Simulation summary

AgCu₅Sn₂ (No. 6) by MACE-MPA-0 (machine-learned potential) → unit cell volume (16 atoms) 244.5 Å³
C₉H₁₆O₅ (No. 4) by r²SCAN+rVV10 → unit cell volume (60 atoms) 456.0 Å³
pyrite CuS₂ by PET-OMat-S (machine-learned potential) → unit cell volume 196.2 Å³, number of formula units Z 4
NiCuAl₂ (No. 187) by LDA → unit cell volume 49.43 Å³, number of formula units Z 1
AuNiF₆ (No. 148) by PBEsol → unit cell volume (hexagonal axes, 24 atoms) 307.4 Å³, volume per atom 12.81 Å³
CuBe₂CoO₄ (No. 166) by r²SCAN+U → unit cell volume (hexagonal axes) 199.2 Å³, number of atoms in the cell 24
Tl2BaFe3F12 (C2/m) by r²SCAN+U → unit cell volume 580.3 Å³, number of atoms in the cell 36
K₂PbGeO₄ (No. 5) by LAK → unit cell volume 286.5 Å³, number of atoms in the cell 16
hexagonal ZnTe (No. 186) by SevenNet-l3i5 (machine-learned potential) → unit cell volume (4 atoms) 118.7 Å³, volume per atom 29.66 Å³
BaFeSO₆ (No. 149) by PET-OMat-S+D3(BJ) (machine-learned potential) → unit cell volume 119.1 Å³, number of formula units Z 1, volume per atom 13.23 Å³
Cd2SeTe (I-42d) by HSE06 → unit cell volume (16 atoms) 512.2 Å³, volume per atom 32.01 Å³
RhPS (No. 198) by r2SCAN → unit cell volume 181.5 Å³, number of atoms in the cell 12